Calculated properties

With DFT (r2SCAN), we obtain for cubic MnCrWNb (space group No. 216) a V/N of 13.9 Å^3/atom.
Calculations on rhombohedral LuTlTe2 (space group No. 166) with r2SCAN+rVV10 yield a V/N of 33.0 Å^3/atom.